Ti3Ni3PtAs4 [Cm] by BEEF-vdW -> me* 1.41 m₀
SrPbF6 [R-3, rhombohedral], on the lattice of SrSnF6 by r2SCAN -> me* 1.04 m₀
Pb6TeSe3Br4 [P1, triclinic] by LDA -> me* 0.26 m₀
ZnBr3 [C2, monoclinic] by LDA (remark: doubtful) -> me* 1.19 m₀
Rb2Li4BiSb [Pmm2] by r2SCAN+rVV10 -> me* 0.23 m₀
PbZnTe2 [R3m, rhombohedral], +2% biaxial strain in the (0001) plane by LDA -> me* 0.27 m₀
CsIF6 [R-3] by r2SCAN -> me* 2.43 m₀
C8H12N2O5 [P-1] by r2SCAN+rVV10 -> me* 29.00 m₀